[r2SCAN+U+rVV10] orthorhombic VO(SO4)·5H2O: net magnetic moment = 1.00 μB per formula unit
[DFT (LDA)] NiPt4Fe5 (Pmmm, #47): net magnetic moment = 15.56 μB per formula unit